Pb$_2$VO$_4$ [I4/mmm] by PBEsol+DMFT => electronic heat capacity coefficient 35.819 mJ/(mol K²)
Mn$_6$OF$_{11}$ [C2] by r2SCAN+U => molar heat capacity at constant volume at 50 K 76 J/(mol K), molar heat capacity at constant volume at 100 K 202 J/(mol K), molar heat capacity at constant volume at 200 K 342 J/(mol K), molar heat capacity at constant volume at 298 K 392 J/(mol K), molar heat capacity at constant volume at 600 K 434 J/(mol K), molar heat capacity at constant volume at 1000 K 443 J/(mol K)
Ba$_3$Cu$_2$O$_5$ [Immm] by r2SCAN => molar heat capacity at constant volume at 50 K 52 J/(mol K), molar heat capacity at constant volume at 100 K 123 J/(mol K), molar heat capacity at constant volume at 200 K 195 J/(mol K), molar heat capacity at constant volume at 298 K 221 J/(mol K), molar heat capacity at constant volume at 600 K 242 J/(mol K), molar heat capacity at constant volume at 1000 K 247 J/(mol K)
LuRhO3 [Pnma], temperature: 300 by self-consistent phonons (a learned potential corrected by r2SCAN, on DFT's structure as the potential relaxed it when warm) => vibrational entropy at 300 K from SCPH with an r2SCAN-corrected machine-learning potential 102.0 J/(mol K), SCPH stabilisation temperature with a machine-learned force field corrected to the r2SCAN level 0.0 K, lattice anharmonicity σ at 300 K (SCPH with an r²SCAN-corrected force field, zero-point effects omitted) 0.19
Pd$_2$P [Fm$\bar{3}$m] by PBEsol+DMFT => electronic heat capacity coefficient 4.413 mJ/(mol K²)
ScTaGe [P4/nmm] by r2SCAN, harmonic => r²SCAN-calculated S$_{vib}$ at 298 K 95.4 J/(mol K), r2SCAN frequency of the highest-lying Γ phonon before the LO-TO correction 238 cm⁻¹, phonon ω$_{min}$ (r2SCAN, negative if imaginary, else 0) 0 cm⁻¹, r2SCAN frequency of the lowest optical mode at Γ (negative values denote imaginary frequencies) 127 cm⁻¹, phonon DOS centroid (r2SCAN) 173 cm⁻¹, r2SCAN zero-point vibrational energy 32.2 meV per atom
FeNiPt [C2] by r2SCAN => energy above the convex hull 53 meV per atom, energy of cohesion 5.22 eV atom⁻¹, density of states at the Fermi energy 0.62 per eV per atom, band value of the electronic specific heat coefficient 4.38 mJ/(mol K²), D$_{calc}$ 13.38 g/cc, DFT+SOC formation energy -0.215 eV atom⁻¹
AlRhO$_4$ [I4$_1$md] by r2SCAN => energy above the convex hull 73 meV per atom, energy of cohesion 5.19 eV atom⁻¹, density of states at the Fermi energy 0.15 per eV per atom, band value of the electronic specific heat coefficient 2.04 mJ/(mol K²), D$_{calc}$ 5.56 g/cc
LaNiRhP2 [P4/nmm] by r2SCAN => energy above the convex hull 5 meV per atom, energy of cohesion 5.31 eV atom⁻¹, density of states at the Fermi energy 0.29 per eV per atom, band value of the electronic specific heat coefficient 3.35 mJ/(mol K²), D$_{calc}$ 7.51 g/cc
La$_2$RhAu$_3$Sn$_4$ [P$\bar{4}$m2] by r2SCAN => energy above the convex hull 53 meV per atom, energy of cohesion 4.33 eV atom⁻¹, density of states at the Fermi energy 0.51 per eV per atom, band value of the electronic specific heat coefficient 12.1 mJ/(mol K²), D$_{calc}$ 10.06 g/cc, DFT+SOC formation energy -0.685 eV atom⁻¹
YFe$_2$Al$_3$ [Cmcm] by r2SCAN => energy above the convex hull 95 meV per atom, energy of cohesion 4.35 eV atom⁻¹, density of states at the Fermi energy 0.37 per eV per atom, band value of the electronic specific heat coefficient 5.16 mJ/(mol K²), D$_{calc}$ 4.66 g/cc
Mo3Nb [Cmcm] by PBEsol+DMFT => electronic heat capacity coefficient 6.776 mJ/(mol K²)
Nb$_5$Ru$_{10}$AlB$_4$ [P4/m] by r2SCAN => energy above the convex hull 0.0 meV per atom, energy of cohesion 6.75 eV atom⁻¹, density of states at the Fermi energy 0.29 per eV per atom, band value of the electronic specific heat coefficient 13.6 mJ/(mol K²), D$_{calc}$ 9.86 g/cc
FeTi4S8 [C2/m] by r2SCAN => energy above the convex hull 0.0 meV per atom, energy of cohesion 5.04 eV atom⁻¹, density of states at the Fermi energy 0.44 per eV per atom, band value of the electronic specific heat coefficient 13.5 mJ/(mol K²), D$_{calc}$ 3.57 g/cc
Mg$_2$CoIn [Cmcm] by r2SCAN => energy above the convex hull 153 meV per atom, energy of cohesion 2.58 eV atom⁻¹, density of states at the Fermi energy 0.43 per eV per atom, band value of the electronic specific heat coefficient 4.08 mJ/(mol K²), D$_{calc}$ 4.81 g/cc
CaCo2Ge2 [P4/nmm] by r2SCAN => energy above the convex hull 100 meV per atom, energy of cohesion 4.16 eV atom⁻¹, density of states at the Fermi energy 0.62 per eV per atom, band value of the electronic specific heat coefficient 7.35 mJ/(mol K²), D$_{calc}$ 6.27 g/cc
RuNi2Al3 [P4/mmm] by r2SCAN => min. optical phonon freq. at Γ (imag. as negative) 136.2 cm⁻¹, direction-averaged CLTE at 300 K 9.322 ×10⁻⁶ K⁻¹, basal-plane linear expansion coefficient α$_⊥$ at 300 K 9.211 ×10⁻⁶ K⁻¹, linear thermal expansivity along c at 300 K 9.545 ×10⁻⁶ K⁻¹, Grüneisen constant γ at 300 K 1.745, C$_P$(T = 300 K) 135.42 J/(mol K)
Cs3RbCa2F9 [P-3m1] by r2SCAN => energy above the convex hull 75 meV per atom, energy of cohesion 4.20 eV atom⁻¹, density of states at the Fermi energy 0.93 per eV per atom, band value of the electronic specific heat coefficient 33.0 mJ/(mol K²), D$_{calc}$ 3.88 g/cc
RuPt2AgCu4 [R-3m], +0.5% biaxial strain in the (11-20) plane by PBEsol+DMFT => electronic heat capacity coefficient 30.688 mJ/(mol K²)
Cu$_5$Si [Amm2] by r2SCAN => energy above the convex hull 66 meV per atom, energy of cohesion 4.02 eV atom⁻¹, density of states at the Fermi energy 0.26 per eV per atom, band value of the electronic specific heat coefficient 3.60 mJ/(mol K²), D$_{calc}$ 8.25 g/cc; vs experimental value: Cu5Si (cubic, P4332): density 7.9 g/cm³
Ba6IrGa [Pm] by r2SCAN => energy above the convex hull 77 meV per atom, energy of cohesion 2.97 eV atom⁻¹, density of states at the Fermi energy 0.75 per eV per atom, band value of the electronic specific heat coefficient 14.16 mJ/(mol K²), D$_{calc}$ 4.56 g/cc, DFT+SOC formation energy -0.188 eV atom⁻¹
Mo6Co7 [R-3m], at 3 GPa by PBEsol+DMFT => electronic heat capacity coefficient 54.90 mJ/(mol K²)
UNpIr$_6$ [P4/mmm] by r2SCAN => energy above the convex hull 0.0 meV per atom, energy of cohesion 7.19 eV atom⁻¹, density of states at the Fermi energy 0.57 per eV per atom, band value of the electronic specific heat coefficient 10.80 mJ/(mol K²), D$_{calc}$ 20.51 g/cc, DFT+SOC formation energy -0.667 eV atom⁻¹
CuGe$_2$As$_3$ [Cc] by a learned potential, harmonic, at constant volume, without any electrons' part, on a structure that the potential relaxed and DFT didn't => MLIP harmonic C$_V$(298 K) 139.2 J/(mol K)